Calculated properties

With r2SCAN, we obtain for BaSr2(AsO4)2 (space group R-3m) (remark: has imaginary modes) a maximum imaginary frequency in the phonon spectrum (given as negative) of -91 cm-1, a high-frequency edge of the phonon DOS of 886 cm-1 and a maximum ωLO(Γ) of 886 cm-1.
With r2SCAN, we obtain for YBiO₄ (yttrium bismuth oxide) (space group I4₁/a, tetragonal) (remark: has imaginary modes) a maximum imaginary frequency in the phonon spectrum (given as negative) of -25 cm-1, a high-frequency edge of the phonon DOS of 660 cm-1 and a maximum ωLO(Γ) of 651 cm-1.
With r2SCAN, we obtain for SrNb₂F₁₁ (strontium niobium fluoride) (space group Ibam, orthorhombic) (remark: has imaginary modes) a maximum imaginary frequency in the phonon spectrum (given as negative) of -43 cm-1.
With r2SCAN+rVV10, we obtain for Tl2BaSnTe4 (space group I-42m) (remark: has imaginary modes) a maximum imaginary frequency in the phonon spectrum (given as negative) of -16 cm-1, a high-frequency edge of the phonon DOS of 176 cm-1 and a maximum ωLO(Γ) of 176 cm-1.
With r2SCAN+U, we obtain for Sr₂CoMoO₆ (strontium cobalt molybdenum oxide) (space group P1̄, triclinic) (remark: has imaginary modes) a maximum imaginary frequency in the phonon spectrum (given as negative) of -35 cm-1 and a high-frequency edge of the phonon DOS of 803 cm-1.
Calculations on Mg₃Mn₄S₈ (magnesium manganese sulfide) (space group C2/m, monoclinic) with r2SCAN (remark: has imaginary modes) yield a maximum imaginary frequency in the phonon spectrum (given as negative) of -73 cm-1 and a high-frequency edge of the phonon DOS of 346 cm-1.
Calculations on Cu2AsSeS2 (space group Cmc21) with r2SCAN (remark: has imaginary modes) yield a maximum imaginary frequency in the phonon spectrum (given as negative) of -24 cm-1 and a high-frequency edge of the phonon DOS of 323 cm-1.
With r2SCAN, we obtain for Pb2TiO4 (space group Pnma) (remark: has imaginary modes) a maximum imaginary frequency in the phonon spectrum (given as negative) of -96 cm-1, a high-frequency edge of the phonon DOS of 757 cm-1 and a maximum ωLO(Γ) of 757 cm-1.
With r2SCAN, we obtain for KCuThS₃ (potassium copper thorium sulfide) (space group Cmcm, orthorhombic) (remark: has imaginary modes) a maximum imaginary frequency in the phonon spectrum (given as negative) of -10 cm-1 and a high-frequency edge of the phonon DOS of 334 cm-1.
Calculations on VO₂Te (space group C2/m, monoclinic) with r2SCAN+U (remark: has imaginary modes) yield a maximum imaginary frequency in the phonon spectrum (given as negative) of -106 cm-1.
With r2SCAN, we obtain for Cs₂Cu₂Si₈O₁₉ (space group P2₁/m, monoclinic) (remark: has imaginary modes) a maximum imaginary frequency in the phonon spectrum (given as negative) of -20 cm-1, a high-frequency edge of the phonon DOS of 1241 cm-1 and a maximum ωLO(Γ) of 1241 cm-1.
With r2SCAN, we obtain for AgSb(PO₄)₂ (space group P3̄, trigonal) (remark: has imaginary modes) a maximum imaginary frequency in the phonon spectrum (given as negative) of -44 cm-1 and a high-frequency edge of the phonon DOS of 1266 cm-1.